- InZn2Pd (Cmcm): DFT-r2SCAN formation energy relative to the convex hull 105 meV per atom, cohesive energy per atom 2.64 eV per atom, electronic density of states at the Fermi level N(E_F) 0.31 per eV per atom, γ_band 2.88 mJ/(mol K²), density ρ 8.59 g/cm^3
- Ni7P3 (R-3): DFT-r2SCAN formation energy relative to the convex hull 31 meV per atom, cohesive energy per atom 4.73 eV per atom, electronic density of states at the Fermi level N(E_F) 0.42 per eV per atom, γ_band 9.9 mJ/(mol K²), density ρ 7.49 g/cm^3
- CuTi3N (Pm-3m): DFT-r2SCAN formation energy relative to the convex hull 47 meV per atom, cohesive energy per atom 5.44 eV per atom, electronic density of states at the Fermi level N(E_F) 0.60 per eV per atom, γ_band 7.00 mJ/(mol K²), density ρ 5.49 g/cm^3
- PtV2N (R-3m): DFT-r2SCAN formation energy relative to the convex hull 90 meV per atom, cohesive energy per atom 5.88 eV per atom, electronic density of states at the Fermi level N(E_F) 0.62 per eV per atom, γ_band 5.88 mJ/(mol K²), density ρ 11.08 g/cm^3, formation energy with SOC -0.924 eV per atom
- Ca3Au4Zn2In2 (P-3m1): DFT-r2SCAN formation energy relative to the convex hull 67 meV per atom, cohesive energy per atom 3.12 eV per atom, electronic density of states at the Fermi level N(E_F) 0.41 per eV per atom, γ_band 10.7 mJ/(mol K²), density ρ 8.35 g/cm^3, formation energy with SOC -0.607 eV per atom
- ordered Mg0.5Zn1.5Zr (P4/mmm): DFT-r2SCAN formation energy relative to the convex hull 60 meV per atom, cohesive energy per atom 3.15 eV per atom, electronic density of states at the Fermi level N(E_F) 0.58 per eV per atom, γ_band 4.11 mJ/(mol K²), density ρ 6.21 g/cm^3
- ZrYLa2O (P4/mmm): r²SCAN+rVV10 formation energy relative to the convex hull 100 meV per atom, cohesive energy per atom 5.53 eV per atom, electronic density of states at the Fermi level N(E_F) 0.64 per eV per atom, γ_band 7.55 mJ/(mol K²), density ρ 6.30 g/cm^3
- In2AsSe (R-3m): DFT-r2SCAN formation energy relative to the convex hull 117 meV per atom, cohesive energy per atom 2.97 eV per atom, electronic density of states at the Fermi level N(E_F) 0.19 per eV per atom, γ_band 1.80 mJ/(mol K²), density ρ 6.70 g/cm^3
- zirconium monoboride (ZrB) (R-3m): DFT-r2SCAN formation energy relative to the convex hull 35 meV per atom, cohesive energy per atom 6.70 eV per atom, electronic density of states at the Fermi level N(E_F) 0.30 per eV per atom, γ_band 1.42 mJ/(mol K²), density ρ 6.09 g/cm^3 [observed: ZrB (NaCl type, Fm-3m): density = 6.7 g/cm³ (from X-rays)]
- Zr2IrGa3 (P63/mmc): DFT-r2SCAN formation energy relative to the convex hull 56 meV per atom, cohesive energy per atom 5.24 eV per atom, electronic density of states at the Fermi level N(E_F) 0.59 per eV per atom, γ_band 8.40 mJ/(mol K²), density ρ 9.67 g/cm^3, formation energy with SOC -0.733 eV per atom
- PtTi2Si2 (P4/mbm): DFT-r2SCAN formation energy relative to the convex hull 21 meV per atom, cohesive energy per atom 5.82 eV per atom, electronic density of states at the Fermi level N(E_F) 0.59 per eV per atom, γ_band 6.95 mJ/(mol K²), density ρ 7.84 g/cm^3, formation energy with SOC -0.935 eV per atom
- PdCaSb2 (Cmcm): r²SCAN+rVV10 formation energy relative to the convex hull 98 meV per atom, cohesive energy per atom 3.75 eV per atom, electronic density of states at the Fermi level N(E_F) 0.35 per eV per atom, γ_band 3.28 mJ/(mol K²), density ρ 6.45 g/cm^3, formation energy with SOC -0.684 eV per atom